With DFT-PBEsol, we obtain for Zr2CdTe (space group Fm-3m) a theoretical band gap Eg of 0.00 eV.